| Formula | Symmetry | Theory | Remark | Result |
|---|---|---|---|---|
| Be₂BCON₃ | P1 | rev-vdW-DF2 | - | net moment per formula unit 0.00 μB |
| AgPdMoO₅ | C2/c | r2SCAN | - | net moment per formula unit 1.00 μB |
| Cd₅OS₄ | I4̄m2 | r2SCAN+rVV10 | - | net moment 0.00 μB per formula unit |
| AgMnSbO₄F₂ | P1̄ | r2SCAN+U+rVV10 | the magnetic order is undecided | magnetic moment 0.75 μB per formula unit |
| Co₂CrTaO₆ | R3 | r2SCAN+U | - | net magnetic moment 3.0 μB per formula unit |
| La₁₁Ni₄Zn₉ | Cmmm | r2SCAN | - | total magnetic moment 0.59 μB/formula unit |
| IrGe | Pnma | r2SCAN | - | magnetic moment 0.00 μB per formula unit |
| Ti₆N | P3̄1c | r2SCAN | - | magnetic moment 0.00 μB per formula unit |
| WNi₃ | I4/mmm | r2SCAN | - | total spin moment 0.00 μB per formula unit |
| MnPtSe₄ | P2/m | r2SCAN+rVV10 | other calculations of this phase find no net moment | net moment 3.07 μB per formula unit |
| KAgO | P6₃/mmc | r2SCAN | - | total spin moment 0.00 μB/formula unit |
| Mg₃₀FeVO₃₂ | P4/mmm | r2SCAN+U | the magnetic order is undecided | net magnetic moment 7.00 μB/formula unit |
| rock-salt thulium monoarsenide | - | HISS | other calculations of this phase find no net moment | total spin moment 1.64 μB per formula unit |
| Tl₃AsS₃ | Cm | r2SCAN+rVV10 | - | total spin moment 0.00 μB per formula unit |
| Mn₄Co₇As₆ | Im3̄m | r2SCAN | - | total spin moment 25.03 μB per formula unit |
| Tl₂BaF₄ | I4/mmm | r2SCAN | - | total spin moment 0.00 μB per formula unit |
| Hg₂CdZnS₄ | I4̄2m | r2SCAN+rVV10 | - | total spin moment 0.00 μB/formula unit |
| lithium bisulfide | P4/nmm | r2SCAN+rVV10 | - | magnetic moment 0.00 μB/formula unit |
| Li4GeO4 | Cmcm | PBEsol | - | total magnetic moment 0.00 μB/formula unit |
| VMn₈Si₂B₉ | Cmcm | r2SCAN | the magnetic order is undecided | magnetic moment 14.19 μB/formula unit |
| LiAg₃Bi₂O₆ | P6₃22 | r2SCAN | - | total spin moment 0.00 μB/formula unit |
| Mn₂CuGe | P4/mmm | r2SCAN+SOC | other calculations of this phase find no net moment | total magnetic moment per formula unit 6.37 μB |
| WTeSe | R3m | rev-vdW-DF2 | - | total spin moment per formula unit 0.00 μB |
| BaMgSnSe₄ | I4̄ | r2SCAN+rVV10 | - | total magnetic moment 0.00 μB per formula unit |